Y2In3PaTe6 in C2/m by r²SCAN+rVV10 => energy above the convex hull 79 meV per atom, energy of cohesion 4.17 eV atom⁻¹, DOS at EF 0.26 per eV per atom, bare Sommerfeld coefficient 7.3 mJ/(mol K²), calculated density 6.27 g/cc, SOC-corrected formation energy -0.945 eV atom⁻¹
Nb2W2MoC5 in P3m1 by PBEsol+DMFT => electronic specific-heat coefficient γ 10.20 mJ/(mol K²)
Pa2ClF8 in C2/m by r²SCAN => energy above the convex hull 99 meV per atom, energy of cohesion 5.73 eV atom⁻¹, DOS at EF 0.46 per eV per atom, bare Sommerfeld coefficient 11.9 mJ/(mol K²), calculated density 4.82 g/cc, SOC-corrected formation energy -3.826 eV atom⁻¹
SrAg2Al2 in I4/mmm by r²SCAN => energy above the convex hull 58 meV per atom, energy of cohesion 3.18 eV atom⁻¹, DOS at EF 0.48 per eV per atom, bare Sommerfeld coefficient 5.70 mJ/(mol K²), calculated density 5.32 g/cc
LaAlSe2 in Pm by r²SCAN => isochoric molar heat capacity at 50 K 33.6 J/(mol K), isochoric molar heat capacity at 100 K 67.2 J/(mol K), isochoric molar heat capacity at 200 K 88.8 J/(mol K), isochoric molar heat capacity at 298 K 94.4 J/(mol K), isochoric molar heat capacity at 600 K 98.4 J/(mol K), isochoric molar heat capacity at 1000 K 99.2 J/(mol K)
V2CrC6 in P6/mmm, on the lattice of V2CrB6 by PBEsol+DMFT => electronic specific-heat coefficient γ 27.864 mJ/(mol K²)
K3Pa3PuSe8 in R-3m by r²SCAN+rVV10 => energy above the convex hull 53 meV per atom, energy of cohesion 4.88 eV atom⁻¹, DOS at EF 0.52 per eV per atom, bare Sommerfeld coefficient 18.4 mJ/(mol K²), calculated density 6.00 g/cc, SOC-corrected formation energy -1.624 eV atom⁻¹
AuIn2 with 3 of 7 Au atoms replaced by Zn and 4 of 14 In atoms by Sn by r²SCAN => reaction volume change ΔV/V0 (elements → compound) 3.32 %, ΔfH -0.146 eV/atom, energy relative to competing phases 0.032 eV/atom
La4Au2In5 in P2/m by r²SCAN => energy above the convex hull 89 meV per atom, energy of cohesion 3.84 eV atom⁻¹, DOS at EF 0.74 per eV per atom, bare Sommerfeld coefficient 19.2 mJ/(mol K²), calculated density 8.18 g/cc, SOC-corrected formation energy -0.707 eV atom⁻¹
amorphous Ge0.38Se0.33Ga0.29 by r²SCAN+rVV10 (remark: a learned potential made the glass) => vibrational entropy (300 K) 4.39 k_B per atom, E_ZPE 29.5 meV per atom
ZnAuTe2 in I-42d by r²SCAN+rVV10 => energy above the convex hull 132 meV per atom, energy of cohesion 2.80 eV atom⁻¹, DOS at EF 0.66 per eV per atom, bare Sommerfeld coefficient 6.20 mJ/(mol K²), calculated density 7.48 g/cc, SOC-corrected formation energy -0.175 eV atom⁻¹
Ba3Mg2Ga2 in Pbcm by r²SCAN => energy above the convex hull 52 meV per atom, energy of cohesion 2.45 eV atom⁻¹, DOS at EF 0.37 per eV per atom, bare Sommerfeld coefficient 6.16 mJ/(mol K²), calculated density 4.16 g/cc
YMnTe3 in P21/m by r²SCAN+rVV10 => energy above the convex hull 76 meV per atom, energy of cohesion 4.07 eV atom⁻¹, DOS at EF 0.33 per eV per atom, bare Sommerfeld coefficient 3.90 mJ/(mol K²), calculated density 6.21 g/cc, SOC-corrected formation energy -0.998 eV atom⁻¹
Sr2Ca3Au2 in C2/m by r²SCAN => energy above the convex hull 23 meV per atom, energy of cohesion 2.91 eV atom⁻¹, DOS at EF 0.77 per eV per atom, bare Sommerfeld coefficient 12.67 mJ/(mol K²), calculated density 4.71 g/cc, SOC-corrected formation energy -0.535 eV atom⁻¹
LaFe2Si2 in I4/mmm by r²SCAN => energy above the convex hull 26 meV per atom, energy of cohesion 5.00 eV atom⁻¹, DOS at EF 0.53 per eV per atom, bare Sommerfeld coefficient 6.30 mJ/(mol K²), calculated density 5.94 g/cc
Co2Al5 in R-3m by PBEsol+DMFT => electronic specific-heat coefficient γ 17.311 mJ/(mol K²)